First-principles data

| crystal | space group | system | theory | result |
|---|---|---|---|---|
| Sr7SnN6 | Pbcn | - | r2SCAN | convex hull distance ΔE_hull 28 meV/atom; cohesion energy 3.87 eV atom⁻¹; mass density 4.92 g/cm³; ΔHf (incl. SOC) -0.685 eV atom⁻¹ |
| Co2CrAl | P4/mmm | - | r2SCAN | on-site magnetic moment m_Co 1.00 Bohr magnetons; on-site magnetic moment m_Cr 1.45 Bohr magnetons; on-site magnetic moment m_Al -0.06 Bohr magnetons |
| tetragonal In₂IrO₆ | P4₂/mnm, #136 | - | r2SCAN | K/G 3.00; longitudinal sound velocity 5.90 km s⁻¹; shear wave velocity 2.83 km s⁻¹; vm 3.19 km s⁻¹; Debye temperature 411 K; κ_min 1.2 W m⁻¹ K⁻¹ |
| monoclinic BeSiAsP | Cc, #9 | T/K = 300 | r2SCAN | lattice thermal conductivity (κl) along [100] 75 W m⁻¹ K⁻¹; κph ∥ b 75 W m⁻¹ K⁻¹; LTC along the c-axis 80 W m⁻¹ K⁻¹ |